We ran r²SCAN+rVV10 on Rb2CuNiCl6 [Cmmm] and found that its ρ_calc is 3.70 g/cm³, its E_hull (compound itself excluded from the hull) is 37 meV per atom and its cohesive energy per atom is 3.37 eV per atom. When MnRuBr6 [P-31m] is calculated with r²SCAN+U, the largest atomic magnetic moment is 4.49 μB, the saturation magnetic polarisation Js is 0.14 T and the min(E_non-FM) − EFM is 2.9 meV per magnetic atom.